First-principles data

When rhombohedral ordered Sn₀.₂₅Si₁.₂₅Ge₀.₅C (R3) is calculated with DFT (PBEsol), the unit cell volume (hexagonal axes, 36 atoms) is 516.5 Å³.
When Rb2MnSnS4 (I-42m) is calculated with N12, the unit cell volume is 419.8 Å³ and the number of formula units Z is 2.
When trigonal W₂Se₃Te (P3m1) is calculated with rVV10, the unit cell volume is 135.6 Å³, the number of formula units Z is 1 and the volume per atom is 22.59 Å³.
When orthorhombic ScInN₂ (Cmmm) is calculated with rev-vdW-DF2, the unit cell volume is 294.3 Å³, the number of formula units Z is 6 and the volume per atom is 12.26 Å³.
We ran DFT (r2SCAN) on tetragonal NaBa₂LaF₈ (I-4m2) and found that its unit cell volume (Z = 2) is 423.6 Å³.
We ran DFT (r2SCAN) on Zr2TaSiC4 (P3m1) and found that its unit cell volume is 114.4 Å³ and its number of atoms in the cell is 8.
We ran PET-MAD-S 1.6+D3(BJ) (machine-learned potential) on orthorhombic GaVO₄ (Cmcm) and found that its unit cell volume (24 atoms) is 272.7 Å³.
When tetragonal TaAlN (P4/nmm) is calculated with DFT (PBEsol), the unit cell volume (6 atoms) is 78.13 Å³ and the volume per atom is 13.02 Å³.